Computed values

At the PBEsol level, TaMoCN [No. 156] (remark: doubtful) shows a mean Fermi velocity ⟨v$_F$⟩ of 3.660 10⁵ m/s. According to PBE, SrCa [No. 187] has a calculated density of 2.18 g cm⁻³, an energy above the convex hull of competing phases of 26 meV per atom, a cohesive energy E$_c$ of 1.73 eV per atom and a total DOS at the Fermi energy of 1.14 per eV per atom. According to MACE-MPA-0 (machine-learned potential), copper gallium disulfide [No. 166] has a wavenumber of the lowest-lying optical phonon at the Brillouin zone centre (negative if imaginary) of 74.31 cm⁻¹. According to SevenNet-l3i5 (machine-learned potential), a neutral Ga-on-P antisite in Ga4As3P [P-43m] (32-atom cell, from the pure elements) has a formation enthalpy of 1.6 eV. According to r2SCAN, Zn$_3$P$_2$F$_2$ [No. 164] has a calculated density of 4.34 g cm⁻³, an energy above the convex hull of competing phases of 263 meV per atom, a cohesive energy E$_c$ of 2.87 eV per atom and a total DOS at the Fermi energy of 0.16 per eV per atom. At the PBEsol level, wurtzite MgSe [P63mc] shows a wavenumber of the lowest-lying optical phonon at the Brillouin zone centre (negative if imaginary) of 53.71 cm⁻¹, a lattice thermal conductivity at 300 K, averaged over x, y and z of 16.50 W/(m K), a lattice thermal conductivity perpendicular to the c axis at 300 K of 15.32 W/(m K), a c-axis lattice thermal conductivity at 300 K of 18.87 W/(m K) and a direction-averaged lattice contribution to the thermal conductivity at 300 K with every element isotopically pure of 17.63 W/(m K). According to r2SCAN, GaPH2Br2 [Imm2] has a net magnetization of 0.0 μ_B/atom. According to r²SCAN0, lead titanium oxide [No. 99] (+2.25% biaxial strain in the (001) plane, other dimensions held) has a calculated electronic band gap of 4.0 eV. At the r2SCAN level, La$_2$PI$_2$ [No. 164] shows a room-temperature resistivity of 55 uOhm cm. According to PET-MAD-S 1.6 (machine-learned potential), NbRu$_2$ [No. 139] has a Hill-averaged shear modulus G$_H$ of 47.36 GPa, a Young's modulus (Voigt–Reuss–Hill average) of 133.1 GPa, a C11 of 387.2 GPa, a C12 of 108.6 GPa, a C13 of 193.5 GPa and a C33 of 339.9 GPa. According to r2SCAN, CaSnF$_6$ [No. 225] has a mean atomic volume of 19 A^3/atom. At the PBEsol, harmonic level, NbZn2Ga [P42/mmc] shows a lowest Γ-point optical phonon frequency (PBEsol, negative if imaginary) of 120 cm⁻¹, an ω$_{max}$(Γ) (PBEsol, no NAC) of 253 cm⁻¹, a lowest phonon frequency at cell-doubling q-points (PBEsol, negative if imaginary) of 68 cm⁻¹, a GGA-PBEsol frequency of the leading phonon instability (negative, 0 if absent) of 0 cm⁻¹, a maximum phonon frequency (PBEsol) of 274 cm⁻¹ and a mean vibrational frequency calculated with the PBEsol functional of 170 cm⁻¹. At the r²SCAN+D4 level, Bi$_2$Cl [No. 12] shows a calculated density of 7.32 g cm⁻³, an energy above the convex hull of competing phases of 42 meV per atom and a total DOS at the Fermi energy of 0.07 per eV per atom. At the SevenNet-l3i5+D3(BJ) (machine-learned potential) level, zinc blende boron monophosphide [No. 216] (+2% uniaxial strain along [111], other dimensions held) shows an elastic strain energy of 3.355 meV per atom and a uniaxial stress (tension positive) of 4.649 GPa. According to PBE, ScVNi$_2$Sn$_2$ [No. 115] has a mean atomic volume of 18 A^3/atom. According to G₀W₀@r²SCAN, Y3Cu3Sb4 [I-43d] has a calculated minimum direct gap minus fundamental gap from G0W0, excluding exciton binding of 0.04 eV.